Computed values

Sr3Cu2Sc2O5S2 (I4/mmm, no. 139) was studied in GW (G₀W₀@r²SCAN), where its Z(VBM) equals 0.74 and its quasi-particle pole strength at the conduction band bottom equals 0.81.
Within GW (G₀W₀@r²SCAN), monoclinic vanadium trioxide is found to have a Z(VBM) of 0.62 and a quasi-particle pole strength at the conduction band bottom of 0.65.